Ca2InRh3O8 in R3m; r2SCAN; shear modulus G: 31.7 GPa; modulus of elasticity: 89.0 GPa; Poisson's ratio ν: 0.41; density: 5.88 g/cm3; bulk modulus of elasticity: 155 GPa; A^U: 2.7
CaAl2Ge2O8 in P-1; r²SCAN+rVV10; shear modulus G: 34 GPa; modulus of elasticity: 90 GPa
CaSb4Te7 in P-3m1; r²SCAN+rVV10; shear modulus G: 20.3 GPa; modulus of elasticity: 50.4 GPa; Poisson's ratio ν: 0.24; density: 5.98 g/cm3; bulk modulus of elasticity: 30.3 GPa; A^U: 1.5
Ba3Mg7In2 in P2/m; r2SCAN; shear modulus G: 15.4 GPa; modulus of elasticity: 38.4 GPa; Poisson's ratio ν: 0.25; density: 3.40 g/cm3; bulk modulus of elasticity: 25.5 GPa; A^U: 0.70
Ba3MgSn3 in C2/m; r2SCAN; shear modulus G: 20.8 GPa; modulus of elasticity: 51.2 GPa; Poisson's ratio ν: 0.23; density: 5.11 g/cm3; bulk modulus of elasticity: 31.5 GPa; A^U: 0.31
Y2Ir2Ge in Immm; r2SCAN; shear modulus G: 43 GPa; modulus of elasticity: 117 GPa
Fe3Ni in P4/mmm; r2SCAN; shear modulus G: 81.6 GPa; modulus of elasticity: 214 GPa; Poisson's ratio ν: 0.31; density: 8.11 g/cm3; bulk modulus of elasticity: 186 GPa; A^U: 1.0
RhSn11Ge3SbO32 in Fmm2; r2SCAN; shear modulus G: 100 GPa; modulus of elasticity: 260 GPa